Calculated properties

USi2 (#141) | OFR2 | volume of the conventional unit cell (Z = 4): 217.7 Å³